NiCoCrO4 (#76) by r2SCAN+U -> energy of formation -1.61 eV/atom
Cs4GeSiS6 (#8) by r2SCAN+rVV10 -> elastic constant (C44) 5.8 GPa, elastic constant (C55) 11.1 GPa, elastic constant (C66) 2.8 GPa, elastic constant (C15) 6.9 GPa, elastic constant (C25) 0.1 GPa, elastic constant (C35) -0.2 GPa
LiHSeO3 (P212121) by r2SCAN -> elastic constant (C11) 28.7 GPa, elastic constant (C12) 18.4 GPa, elastic constant (C13) 10.8 GPa, elastic constant (C22) 45.9 GPa, elastic constant (C23) 12.6 GPa, elastic constant (C33) 64.2 GPa
Na2O (#225) by r2SCAN -> density 2.48 g/cm³, energy above competing phases -383 meV/atom, cohesive energy 3.02 eV/atom; vs measured: density 2.36 g/cm³, cohesive energy 210.3 kcal/mol
K3La2CeSe6 (#12) by r2SCAN+rVV10 -> mean Bader charge (K) 0.80 e, mean Bader charge (La) 1.86 e, mean Bader charge (Ce) 1.82 e, mean Bader charge (Se) -1.32 e
melilite-type Ba2ZnGe2O7, T = 300 K by r2SCAN -> cubic forces at classical thermal displacements percent of harmonic 17, four phonon percent of heat carrying phonons scattering 11, tunnelling percent of conductivity 14
tetragonal LaVO4 (I41/amd) by r2SCAN -> Frohlich coupling (hole) 4.3, Frohlich coupling (electron) 3.1
WMo2Si6 (#21) by r2SCAN -> bulk over shear modulus 1.37, longitudinal sound speed 7.71 km/s, transverse sound speed 4.69 km/s, mean sound speed 5.18 km/s, Debye temperature 651 K, minimum lattice thermal conductivity 1.7 W/(m K)
Sb2C4O5F12 (#15) by r2SCAN+rVV10 -> energy of formation -1.82 eV/atom
ScPd5 (#65) by r2SCAN -> elastic constant (C11) 213 GPa, elastic constant (C12) 141 GPa, elastic constant (C13) 144 GPa, elastic constant (C22) 214 GPa, elastic constant (C23) 147 GPa, elastic constant (C33) 209 GPa
LiIr4Al3 (#229) by r2SCAN -> energy of formation -0.88 eV/atom
RbNaTiO3 (#15) by HSE06 -> electronic permittivity 3.06, refractive index 1.75, birefringence 0.195, reflectance below the gap 0.074, electronic polarisability 8.68 Å³ per formula unit
Te56S20Sb15Ge9 glass by r2SCAN+rVV10 (remark: a learned potential made the glass; this method failed its lab check; its conductivities tend to be low) -> Allen-Feldman thermal conductivity (600 K) 0.134 W/(m K)
NiAgS4 (P2/c), neutral Ag vacancy, 24-atom cell, from the pure elements by r2SCAN+rVV10 -> defect formation energy 0.86 eV
Rb2PbZrSe4 (P2/m) by r2SCAN+rVV10 -> energy above hull 15 meV/atom, cohesive energy 4.04 eV/atom, density 5.42 g/cm³, formation energy with spin-orbit coupling -1.313 eV/atom
EuSbO4 (#14) by r2SCAN+rVV10 -> bulk modulus 159 GPa
LiGaTeS (#9) by r2SCAN -> hole mass (at 3° from c) 0.46 m_e, hole mass (along b) 1.8 m_e, hole mass (at 3° from the normal to the bc plane) 4.5 m_e
Sr3Fe2VO9 (#164) by r2SCAN+U -> density 5.44 g/cm³
SiC(111)B [F-43m] on a rhombohedral MoS2(0001) substrate by r2SCAN+rVV10 -> work of separation 0.63 J/m², shortest distance across 2.27 Å, interface dipole 0.27 eV
C5H10ErNO8 (#4) by r2SCAN+rVV10 and r2SCAN -> electron Frohlich coupling 9.72, hole Frohlich coupling 12.4, mean longitudinal polar phonon 47 meV
V5Si3B (#193) by r2SCAN -> calculated band gap 0.00 eV
beta-Ca(BH4)2 (#84) by r2SCAN shifted to the HSE06 gap -> refractive index at long wavelengths 1.65, electronic permittivity 2.73, refractive index at 589 nm 1.67, birefringence at long wavelengths 0.014, birefringence at 589 nm 0.015, Abbe number 44
Ti2FePtSb2 (I-42d), N on Sb's site by r2SCAN with HSE06 band edges -> transition level above valence band (+2/+1) 0.40 eV, transition level below conduction band (+2/+1) 1.20 eV, transition level above valence band (-3/-4) 0.99 eV, transition level below conduction band (-3/-4) 0.61 eV
Cu8Ga (#139) by r2SCAN -> colour CIELAB (L*) 87, colour CIELAB (a*) 6, colour CIELAB (b*) 12, colour CIELAB (C*) 14